## rhombohedral Bi2Se2S (R3m), holes in the valence band
HSE06 with spin–orbit coupling results
absolute Seebeck coefficient S(T = 300 K) at doping level N = 1e+18 cm⁻³: 412 uV/K
absolute Seebeck coefficient S(T = 300 K) at doping level N = 1e+19 cm⁻³: 242 uV/K
absolute Seebeck coefficient S(T = 300 K) at doping level N = 1e+20 cm⁻³: 156 uV/K
absolute Seebeck coefficient S(T = 300 K) at doping level N = 1e+21 cm⁻³: 56 uV/K

## orthorhombic B4O3N2 (Fmm2)
HSE results
calculated direct band gap: 6.60 eV

## rhombohedral Al2Zn3Te6 (R3), electrons in the conduction band
HSE06 with spin–orbit coupling results
maximum S²σ/τ at 300 K: 41 ×10¹⁰ W/(m K² s)
maximum S²σ/τ at 600 K: 73 ×10¹⁰ W/(m K² s)
maximum S²σ/τ at 900 K: 100 ×10¹⁰ W/(m K² s)

## tetragonal InIrTi2 (P4/mmm)
r²SCAN results
heat of formation: -0.61 eV/atom